When Si3Zr5 (P63/mcm) is measured, the Young's modulus is 220 GPa.
Task: estimate the r²SCAN result for D88 Si$_{3}$Zr$_{5}$.
Answer: shear modulus 88 GPa and tensile modulus 217 GPa

Task: estimate the r2SCAN+rVV10 result for Ag$_{2}$MoO$_{4}$ (Fd$\bar{3}$m).
Answer: shear modulus 13 GPa and tensile modulus 38 GPa

Task: estimate the r2SCAN+rVV10 result for Be5GeAs2Se4 (P-4m2).
Answer: shear modulus 57 GPa and tensile modulus 139 GPa

Q: What does r²SCAN give for Hf$_{3}$Ni$_{7}$ (P$\bar{1}$)?
A: The shear modulus is 56 GPa and the tensile modulus is 153 GPa.

Task: estimate the r²SCAN result for Al$_{2}$Ba$_{5}$Ga$_{3}$Sn (P$\bar{6}$m2).
Answer: shear modulus 20.4 GPa, tensile modulus 49.8 GPa, Poisson ratio (ν) 0.22, crystallographic density D$_{x}$ 4.94 g/cm^3, incompressibility K 30.1 GPa and elastic anisotropy index Aᵁ 0.11

Task: estimate the r²SCAN result for Ba3SrAu (Pm-3m).
Answer: shear modulus 8.6 GPa, tensile modulus 21.8 GPa, Poisson ratio (ν) 0.27, crystallographic density D$_{x}$ 4.17 g/cm^3, incompressibility K 15.8 GPa and elastic anisotropy index Aᵁ 0.00

Q: What does r²SCAN give for CaK$_{4}$Np$_{3}$O$_{12}$ (Im$\bar{3}$m)?
A: The shear modulus is 56.8 GPa, the tensile modulus is 145 GPa, the Poisson ratio (ν) is 0.27, the crystallographic density D$_{x}$ is 5.87 g/cm^3, the incompressibility K is 106 GPa and the elastic anisotropy index Aᵁ is 0.68.

Task: estimate the r2SCAN+rVV10 result for ZnBeGe2N4 (Pc).
Answer: shear modulus 126 GPa and tensile modulus 312 GPa